r²SCAN gives the (2-1-16) surface of LiNbF6 (R-3) (ending in half a plane of F over F, 2 F, LiNb, half a plane of F and F) a filled surface states above valence top of 0.37 eV and a tensile surface stress averaged over directions of 0.1 N/m.
r²SCAN predicts that Zr4SiC3 (P6_3/mmc, no. 194) has an elastic constant (C11) of 361 GPa, an elastic constant (C12) of 94.9 GPa, an elastic constant (C13) of 108 GPa, an elastic constant (C33) of 335 GPa and an elastic constant (C44) of 145 GPa.
MACE-MPA-0 (machine-learned potential) gives Co9CuSn2 (P-3m1, no. 164) a volume of 12 Å³/atom.
r²SCAN gives Zr6CrTe2 (P-62m, no. 189) a resistivity times mean free path along worst axis of 61.0 ×10⁻¹⁶ Ω m².